PET-OMAD-S (machine-learned potential) run on rock-salt YSe (space group Fm-3m) finished: volume of the conventional unit cell (Z = 4) = 184.2 Å³
DFT-PBEsol run on orthorhombic Nb2KRbO6 (space group #38) finished: volume of the conventional unit cell = 262.2 Å³, number of formula units Z = 2